{"compound": "Ti3Ni3GeSi2", "space_group": "P-62m", "method": "DFT (r2SCAN)", "interband ε_2 averaged over 800–2500 nm": 32}
{"compound": "CaPdAl2Ge", "space_group": "Fmm2", "method": "DFT (r2SCAN)", "average volume per atom [A^3/atom]": 19.0}
{"compound": "PdNO2F6", "space_group": "Cmmm", "method": "rev-vdW-DF2", "average volume per atom [A^3/atom]": 12.6}
{"compound": "TbBi2O4Br", "space_group": "P4/mmm", "method": "DFT (r2SCAN)", "principal component of the electric field gradient at the bismuth site [×10²¹ V/m²]": -22.8, "EFG asymmetry parameter η at the Bi site": 0.00, "magnitude of the Bi quadrupole coupling constant [MHz]": 232, "highest NQR transition frequency for Bi [MHz]": 38.7, "principal component of the electric field gradient at the oxygen site [×10²¹ V/m²]": 6.67, "EFG asymmetry parameter η at the O site": 0.90}